Simulation summary

Compound	Symmetry	System	Functional	Remark	Result
Ti3VC2Sb2	P3m1, trigonal	-	DFT (r2SCAN)	-	L* (CIELAB colour) 76; CIELAB red-green coordinate a* 2; CIE 1976 b* coordinate 12; metric chroma C*_ab 13
CaAl4S7	Pmn2_1, orthorhombic	Al interstitial	r2SCAN with HSE06 band edges	further charges may be stable	unpaired electron number in the q = +3 state 0.00; unpaired electron number in the q = +2 state 1; unpaired electron number in the q = +1 state 0.00; unpaired electron number in the q = -1 state 0.00